Simulation summary

orthorhombic Ba3CaO4 (Amm2), (010) surface plane, terminated by a half-occupied layer of Ba, with O beneath by r²SCAN -> outward displacement of the outermost Ba atoms relative to the slab centre -0.26 Å
monoclinic SrRhSi2 (P2_1/m), (100) surface plane, Sr-terminated, with Si beneath by r²SCAN -> outward displacement of the outermost Sr atoms relative to the slab centre -0.11 Å
Tutton salt Rb2Mn(SO4)2·6H2O, (010) surface plane, O-terminated, with H beneath by r2SCAN+U -> outward displacement of the outermost O atoms relative to the slab centre -0.04 Å
rhombohedral Mg3Rh4Sb (R-3m), (11-20) surface plane, Mg3Rh4Sb-terminated, with Mg3Rh4Sb beneath by r²SCAN -> outward displacement of the outermost Mg atoms relative to the slab centre 0.10 Å, outward displacement of the outermost Rh atoms relative to the slab centre -0.14 Å, outward displacement of the outermost Sb atoms relative to the slab centre 0.10 Å
orthorhombic Sr3InP3 (Pnma), (100) surface plane, P-terminated, with Sr beneath by r2SCAN+rVV10 -> outward displacement of the outermost P atoms relative to the slab centre -0.06 Å
6H-ZnSe, (21-30) surface plane, ZnSe-terminated, with ZnSe beneath by r²SCAN -> outward displacement of the outermost Se atoms relative to the slab centre 0.20 Å
orthorhombic BaSm2S4 (Pnma), (001) surface plane, S-terminated, with S and Ba beneath by r2SCAN+rVV10 -> outward displacement of the outermost S atoms relative to the slab centre -0.12 Å
monoclinic Pb2Ti4O9F2 (C2/m), (010) surface plane, Pb2Ti4O9F2-terminated, with Pb2Ti4O9F2 beneath by r²SCAN -> outward displacement of the outermost Ti atoms relative to the slab centre -0.14 Å, outward displacement of the outermost F atoms relative to the slab centre 0.15 Å, outward displacement of the outermost Pb atoms relative to the slab centre -0.10 Å
Y2Mg3Ag2 (C2/m), (001) surface, ending in Mg over Y by r²SCAN -> outward displacement of the outermost Mg atoms relative to the slab centre -0.09 Å
NaAgF4 (I4/mcm), (112) surface, ending in F over 2 F by r²SCAN -> outward displacement of the outermost F atoms relative to the slab centre -0.03 Å
orthorhombic GeO (Pca2_1), (010) surface plane, Ge-terminated, with O beneath by r2SCAN+rVV10 -> outward displacement of the outermost Ge atoms relative to the slab centre 0.02 Å
triclinic C20H28CoNa2O26 (P-1), (110) surface plane, HO3-terminated, with CH5O beneath by r2SCAN+U+rVV10 -> outward displacement of the outermost H atoms relative to the slab centre -0.09 Å
ScNb2O6 (P21/c), (100) surface, ending in O over Nb by r²SCAN -> outward displacement of the outermost O atoms relative to the slab centre -0.08 Å
VTc (Pm-3m), (110) surface, ending in VTc over VTc by r²SCAN -> outward displacement of the outermost V atoms relative to the slab centre -0.09 Å, outward displacement of the outermost Tc atoms relative to the slab centre -0.09 Å
tetragonal GaAlTeO6 (P4_2nm), (110) surface plane, terminated by 3 O, with Ga2Al2Te2O6 beneath by r²SCAN -> outward displacement of the outermost O atoms relative to the slab centre 0.06 Å
tetragonal La2BiN (P4/nmm), (101) surface plane, Bi-terminated, with La beneath by r2SCAN+rVV10 -> outward displacement of the outermost Bi atoms relative to the slab centre -0.07 Å
Y2B3C2 (Cmmm), (111) surface, ending in B over YC by r²SCAN -> outward displacement of the outermost B atoms relative to the slab centre -0.33 Å
tetragonal CrGeSbO6 (P4_2nm), (110) surface plane, terminated by 3 O, with Cr2Ge2Sb2O6 beneath by r2SCAN+U -> outward displacement of the outermost O atoms relative to the slab centre 0.02 Å
orthorhombic Zr4CN (Imma), (101) surface plane, terminated by a half-occupied layer of C, with 4 Zr beneath by r²SCAN -> outward displacement of the outermost C atoms relative to the slab centre -0.26 Å
β-V2O5, (102) surface plane, O-terminated, with V, O, O, O, 2 O, 2 V, 2 O, V and O beneath by r2SCAN+rVV10 -> outward displacement of the outermost O atoms relative to the slab centre -0.10 Å
tetragonal As2O5 (P4_12_12), (100) surface plane, O-terminated, with O and As beneath by r²SCAN -> outward displacement of the outermost O atoms relative to the slab centre 0.00 Å
monoclinic Sb2F7 (P2_1/m), (011) surface plane, terminated by a half-occupied layer of F, with a half-occupied layer of F and F beneath by r2SCAN+rVV10 -> outward displacement of the outermost F atoms relative to the slab centre -0.20 Å
Heusler MgNi2Sb, (110) surface plane, MgNi2Sb-terminated, with MgNi2Sb beneath by r²SCAN -> outward displacement of the outermost Mg atoms relative to the slab centre 0.21 Å, outward displacement of the outermost Ni atoms relative to the slab centre -0.22 Å, outward displacement of the outermost Sb atoms relative to the slab centre 0.14 Å
YbPdAl (Pnma), (001) surface, ending in Yb over Pd by r²SCAN -> outward displacement of the outermost Yb atoms relative to the slab centre 0.03 Å
rocksalt LaN, (210) surface plane, LaN-terminated, with LaN beneath by r²SCAN -> outward displacement of the outermost La atoms relative to the slab centre -0.12 Å, outward displacement of the outermost N atoms relative to the slab centre -0.36 Å
CrB-type SrSi, (001) surface plane, terminated by a half-occupied layer of SrSi, with SrSi beneath by r²SCAN -> outward displacement of the outermost Sr atoms relative to the slab centre 0.05 Å, outward displacement of the outermost Si atoms relative to the slab centre -0.16 Å
orthorhombic Ga (Cmce), (001) surface plane, Ga-terminated, with Ga beneath by r²SCAN -> outward displacement of the outermost Ga atoms relative to the slab centre -0.29 Å
orthorhombic LaPd2Ge (Pnma), (100) surface plane, La-terminated, with Ge beneath by r²SCAN -> outward displacement of the outermost La atoms relative to the slab centre -0.19 Å
tetragonal Rh2CrSn (I4/mmm), (101) surface plane, terminated by a half-occupied layer of Cr, with Rh beneath by r²SCAN -> outward displacement of the outermost Cr atoms relative to the slab centre -0.15 Å
rhombohedral AgBiS2 (R-3m), (10-14) surface plane, AgBiS2-terminated, with AgBiS2 beneath by r²SCAN -> outward displacement of the outermost S atoms relative to the slab centre -0.04 Å, outward displacement of the outermost Ag atoms relative to the slab centre -0.09 Å, outward displacement of the outermost Bi atoms relative to the slab centre 0.04 Å
monoclinic V7S12 (C2/m), (001) surface plane, terminated by 3 S, with 3 V, 3 S and V beneath by r2SCAN+rVV10 -> outward displacement of the outermost S atoms relative to the slab centre 0.01 Å
perovskite MnVO3, (100) surface plane, terminated by 2 O, with MnO beneath by r²SCAN -> outward displacement of the outermost O atoms relative to the slab centre -0.04 Å